Crystal; Symmetry; Theory; K0 [GPa]
MoIrSi; No. 62; r²SCAN; 275
Ba2BeP2; Ibam; r2SCAN+rVV10; 44